{"formula": "CoTi₄(PO₄)₆", "sg": "R3̄", "xc": "r2SCAN+U", "average phonon frequency of the Co atoms [cm⁻¹]": 165, "average phonon frequency of the Ti atoms [cm⁻¹]": 335, "average phonon frequency of the P atoms [cm⁻¹]": 644, "average phonon frequency of the O atoms [cm⁻¹]": 510}
{"formula": "Ag₃O₄", "sg": "P2₁/c", "xc": "DFT (r2SCAN)", "partial DOS of Ag 4d states at EF per eV and Ag atom": 0.34, "partial DOS of O 2p states at EF per eV and O atom": 0.37}
{"formula": "B2 ScIr", "sg": "Pm-3m", "xc": "PBEsol with spin–orbit coupling", "phonon energy ħω below which 50% of the resistivity ρ(77 K) arises [meV]": 12}
{"formula": "WSe₆ICl₆", "sg": "P1̄", "xc": "r2SCAN+U+rVV10 and HSE06", "strongest infrared line wavenumber [cm⁻¹]": 310, "IR intensity of the most intense mode [km/mol]": 646, "sum of infrared (IR) band intensities [km/mol]": 2437, "largest ωLO among the polar modes [cm⁻¹]": 339}
{"formula": "Hf₄O₄TeS₃", "sg": "I4mm", "xc": "DFT (LDA)", "effective mass of electrons [m₀]": 0.37}
{"formula": "Mg(0001) on LiTaO3(10−10) (lithium niobate structure)", "xc": "r2SCAN+rVV10 with HSE06 band edges", "barrier height ΦBn [eV]": 0.63}
{"formula": "La2Ag", "sg": "I4/mcm", "xc": "DFT (r2SCAN)", "imaginary part of the interband dielectric function at 0.5 eV": 114, "imaginary part of the interband dielectric function at 0.75 eV": 80, "imaginary part of the interband dielectric function at 1 eV": 51, "imaginary part of the interband dielectric function at 1.25 eV": 39, "imaginary part of the interband dielectric function at 1.5 eV": 28, "imaginary part of the interband dielectric function at 2 eV": 16}
{"formula": "PdCo2Pt5Ni2", "sg": "P2/m", "case": "+2% uniaxial strain along [100]", "xc": "PET-OMat-S (machine-learned potential)", "cell volume per atom [Å3/atom]": 14.0}